Calculated properties

Compound & Space group & Functional & Remark & Result \\
\hline
FeRhGa2 & No. 123 & r²SCAN & With all its spins parallel, the crystal lies 61 meV per spin above this order in r2SCAN, which is far less than in the model. So its spins don't follow the model, and none of these values can be relied on & mean Fe spin moment together with the spin it induces in its surroundings 2.04 Bohr magnetons \\
BaMn(PO4)2 & No. 147 & r²SCAN+U & - & mean Mn spin moment together with the spin it induces in its surroundings 3 Bohr magnetons \\
Ti2Ni & No. 140 & r²SCAN & The state that began with all its spins parallel has lost its moments, and lies 22 meV per spin above this order in r2SCAN, which is far less than parallel spins do in the model. So its spins don't follow the model, and none of these values can be relied on & mean Ti spin moment together with the spin it induces in its surroundings 0.88 Bohr magnetons \\
MnSO4 (manganese sulfate) & No. 31 & r²SCAN+U & - & mean Mn spin moment together with the spin it induces in its surroundings 5 Bohr magnetons \\